Within GFN1-xTB (tight binding), zinc-blende AlP in F-43m (remark: without LO-TO splitting) is found to have a highest phonon wavenumber at q = 0 (without LO–TO splitting) of 369 cm⁻¹. Experiment gives it a zone-centre TO phonon of 54.6 meV (300 K).